First-principles data

Compound  Symmetry  Method  Result
La2H5  R-3m  r2SCAN+rVV10  volume of the unit cell (hexagonal axes) 527.1 Å³; number of atoms in the cell 42; volume per atom 12.55 Å³
C₄HfNbTi₂  P1̄  DFT (PBEsol)  volume of the unit cell 86.08 Å³; number of formula units Z 1
C₄H₆N₁₄Ni  P1̄  r2SCAN+rVV10  volume of the unit cell 488.0 Å³; number of atoms in the cell 50
NbO₆PrV  C2  PBE+U  volume of the unit cell (Z = 4) 475.6 Å³
tetragonal Na₃S₄Sb  P4̄2₁c  DFT (PBE)  volume of the unit cell 383.7 Å³; number of formula units Z 2
ZrTi3  Cmcm  DFT (PBEsol)  volume of the unit cell 291.1 Å³; number of atoms in the cell 16
rock-salt ThN  Fm-3m  PET-OMat (a learned potential that was trained on PBE), at its own relaxed structure and not DFT's  volume of the unit cell 138.4 Å³; number of atoms in the cell 8; volume per atom 17.30 Å³
CoMg₃Zn₅  P6̄2m  PET-OMat-S (machine-learned potential)  volume of the unit cell 144.9 Å³; number of atoms in the cell 9